| Formula | Space group | Case | Functional | Result |
|---|---|---|---|---|
| Ca<sub>7</sub>YPd<sub>8</sub> | Pmm2 | - | DFT-r2SCAN | electrical resistivity due to phonon scattering at 300 K in the direction of highest conductivity (r²SCAN plus any spin-orbit coupling correction) 6.10 uOhm cm |
| Y<sub>4</sub>ZnS<sub>3</sub> | Pm-3m | spin-orbit: if heavy | DFT-r2SCAN | electrical resistivity due to phonon scattering at 300 K in the direction of highest conductivity (r²SCAN plus any spin-orbit coupling correction) 51.98 uOhm cm; resistivity anisotropy ρ<sub>max</sub>/ρ<sub>min</sub> (r2SCAN, with any spin-orbit correction) 1.00; phonon-limited resistivity at 77 K from the Ziman formula (r2SCAN, including any spin-orbit correction) 7.07 uOhm cm; relative increase in electron-phonon resistivity with temperature at 300 K in r²SCAN (spin-orbit correction included, if any) 0.372 % per K; τ<sub>Drude</sub> (300 K, r2SCAN, SOC-corrected where applicable) 13.1 fs; r2SCAN plasma frequency 2.68 eV |
| Ba<sub>3</sub>LaO<sub>4</sub> | C2/m | - | DFT-r2SCAN | electrical resistivity due to phonon scattering at 300 K in the direction of highest conductivity (r²SCAN plus any spin-orbit coupling correction) 30.73 uOhm cm |